{"formula": "distorted perovskite SrHfS3", "case": "T = 600 K", "xc": "r2SCAN", "single-grain lattice thermal conductivity κl (a axis, 100 nm grain) [W m-1 K-1]": 1.1, "intragrain lattice thermal conductivity along b for a grain size of 100 nm [W m-1 K-1]": 1.1, "κL along c in a single 100 nm grain [W m-1 K-1]": 0.93}
{"formula": "3R-CuGaO2", "case": "gallium-site silicon (Si_Ga)", "xc": "HSE06", "remark": "further charges may be stable", "(+1/0) charge transition level above the VBM [eV]": 2.38, "(+1/0) charge transition level below the CBM [eV]": 0.07}
{"formula": "tetragonal Mg3Pd12Pt", "sg": "P4/mmm, tetragonal", "xc": "r2SCAN", "unscreened Drude plasma frequency ħω_p [eV]": 4.50, "smallest eigenvalue of the unscreened plasma frequency tensor [eV]": 3.81, "quasi-static Q_LSPR (−ε1/ε2) at 633 nm": 0.74, "solar absorptivity of the opaque material [%]": 30, "T_vis of a 10 nm film [%]": 27, "width of the hyperbolic frequency range [eV]": 0.00}
{"formula": "P63/mcm Zr5Ge3(0001) on R-3m Bi(0001)", "xc": "r2SCAN+rVV10", "work of separation per unit area [J/m2]": 2.21, "minimum distance across the interface d_min [Å]": 2.91, "junction contact potential [eV]": -1.26}
{"formula": "tetragonal Rb2TeCl2F4", "sg": "I4/mmm, tetragonal", "xc": "r2SCAN+rVV10", "Cl 3p PDOS per atom integrated over occupied states": 5.5, "occupied Cl 3p band center relative to the valence band maximum [eV]": -2.19, "F 2p PDOS per atom integrated over occupied states": 5.6, "occupied F 2p band center relative to the valence band maximum [eV]": -3.95}
{"formula": "hexagonal NiCu", "sg": "P63/mmc, hexagonal", "xc": "r2SCAN", "mean combined spin moment of each Ni atom and the polarization it induces [μB]": 0.36}
{"formula": "Y2Hf3N4", "sg": "P-3m1", "case": "(10-12) surface", "xc": "r2SCAN", "E_surf [J/m2]": 1.82}
{"formula": "monoclinic K2LiNpSe4", "sg": "P2/m, monoclinic", "xc": "r2SCAN+rVV10", "magnitude of the spin contribution to the neptunium magnetic moment in the presence of SOC [μB]": 2.40, "magnitude of the spin contribution to the selenium magnetic moment in the presence of SOC [μB]": 0.11}
{"formula": "cubic Sr6ZrO8", "sg": "Fm-3m, cubic", "case": "holes", "xc": "HSE06 + SOC", "maximum S²σ/τ at 300 K [×10¹⁰ W/(m K² s)]": 36, "maximum S²σ/τ at 600 K [×10¹⁰ W/(m K² s)]": 46, "maximum S²σ/τ at 900 K [×10¹⁰ W/(m K² s)]": 49}
{"formula": "hexagonal PtSb(10-10)/hexagonal SrTa4O11(11-20) Schottky contact", "xc": "r2SCAN+rVV10 with HSE06 band edges", "remark": "this method failed a lab check: a barrier's change between two metals on one substrate", "φBn [eV]": 1.94, "φBp [eV]": 2.97}
{"formula": "orthorhombic SrSn2Se3", "sg": "Pmc21, orthorhombic", "xc": "r2SCAN+rVV10", "formation energy [eV atom⁻¹]": -1.01}
{"formula": "rhombohedral Sn4Sb3", "sg": "R-3m, rhombohedral", "xc": "r2SCAN+rVV10", "⟨V_Bader⟩(Sn) [Å^3]": 26.7, "⟨V_Bader⟩(Sb) [Å^3]": 32.2}